Simulation summary

Crystal & Symmetry & Theory & Unit cell volume (hexagonal axes) [Å³] & Number of atoms in the cell \\
\hline
B$_4$C$_3$ & R$\bar{3}$m & PET-OMAD-S (machine-learned potential) & 131.4 & 21 \\